Y₅PdS₄ (C2/m, monoclinic)
functional: DFT-r2SCAN
shear modulus: 48.4 GPa
Young's modulus: 122 GPa
Poisson ratio: 0.27
density: 5.16 g/cm³
hydrostatic bulk modulus: 87.1 GPa
universal anisotropy index: 0.76